Task: estimate the DFT (r2SCAN) result for CaFeRhAs2 (space group I-4m2, No. 119).
Answer: Neel temperature 333 K, mean field temperature 631 K, Curie Weiss temperature -410 K and magnon bandwidth 172 meV

Q: What does DFT (r2SCAN) give for Ba2Cu3ScO6 (space group P4/mmm, No. 123)?
A: The Neel temperature is 247 K, the mean field temperature is 411 K, the Curie Weiss temperature is -334 K, the magnon bandwidth is 493 meV, the fastest magnon speed is 150 km/s and the slowest magnon speed is 5.8 km/s.

Q: What does r2SCAN+U give for FrCoTiOF5 (space group Imma, No. 74)?
A: The Neel temperature is 10 K, the mean field temperature is 40 K, the Curie Weiss temperature is -39 K, the magnon bandwidth is 6.8 meV, the fastest magnon speed is 3.9 km/s and the slowest magnon speed is 0.64 km/s.

Task: estimate the r2SCAN+rVV10 result for Rb2TcBr5Cl (space group I4mm).
Answer: Neel temperature 11 K, mean field temperature 27 K, Curie Weiss temperature -70 K, magnon bandwidth 8.4 meV and fastest magnon speed 6.6 km/s

Task: estimate the r2SCAN+U result for Cu2OF2 (space group Fddd, No. 70).
Answer: Neel temperature 46 K, mean field temperature 79 K, Curie Weiss temperature -24 K, magnon bandwidth 52 meV and fastest magnon speed 20 km/s

Q: What does r2SCAN+U give for TlMn(SO4)2 (space group P-1, No. 2)?
A: The Neel temperature is 8.2 K, the mean field temperature is 18 K, the Curie Weiss temperature is 2.2 K, the magnon bandwidth is 3.7 meV, the fastest magnon speed is 0.98 km/s and the slowest magnon speed is 0.07 km/s.

Q: What does DFT (r2SCAN) give for sternbergite (AgFe2S3)?
A: The Neel temperature is 872 K, the mean field temperature is 1570 K, the Curie Weiss temperature is -1030 K, the magnon bandwidth is 244 meV, the fastest magnon speed is 71 km/s and the slowest magnon speed is 25 km/s.

Q: What does DFT (r2SCAN) give for Ba2Ag2NiO2Se2 (space group I4/mmm, No. 139)?
A: The Neel temperature is 146 K, the mean field temperature is 397 K, the Curie Weiss temperature is -425 K, the magnon bandwidth is 119 meV and the fastest magnon speed is 47 km/s.

Task: estimate the r2SCAN+U result for LiMnVF6 (space group P42nm, No. 102).
Answer: Neel temperature 11 K, mean field temperature 17 K, Curie Weiss temperature -9.4 K, magnon bandwidth 4.6 meV, fastest magnon speed 0.50 km/s and slowest magnon speed 0.41 km/s

Task: estimate the DFT (r2SCAN) result for MgAlCrS4 (space group Imma, No. 74).
Answer: Neel temperature 30 K, mean field temperature 57 K, Curie Weiss temperature 2.7 K, magnon bandwidth 20 meV, fastest magnon speed 3.6 km/s and slowest magnon speed 0.35 km/s

Q: What does r2SCAN+U give for BaCu(SO4)2 (space group P-1, No. 2)?
A: The Neel temperature is 0.43 K, the mean field temperature is 1.5 K, the Curie Weiss temperature is -1.4 K, the magnon bandwidth is 0.81 meV and the fastest magnon speed is 0.52 km/s.

Q: What does r2SCAN+U give for FeAs2O4 (space group P42/mbc, No. 135)?
A: The Neel temperature is 42 K, the mean field temperature is 125 K, the Curie Weiss temperature is -145 K, the magnon bandwidth is 17 meV, the fastest magnon speed is 7.1 km/s and the slowest magnon speed is 2.9 km/s.